CsLu7Se11 (Cmce) by DFT (PBE) → volume of the conventional unit cell 4432 Å³, number of formula units Z 8, volume per atom 29.16 Å³
HfRu2P2 (I4/mmm) by rSCAN → unit cell volume 144.5 Å³, number of formula units Z 2
Sr$_3$Fe$_3$TaSi$_2$O$_{14}$ (P321, No. 150) by PBE0 → unit cell volume 309.1 Å³, number of atoms in the cell 23
In$_4$GaPSb$_4$ (R3m, No. 160) by HSE06 hybrid DFT → volume of the unit cell (hexagonal axes) 963.8 Å³, number of formula units Z 3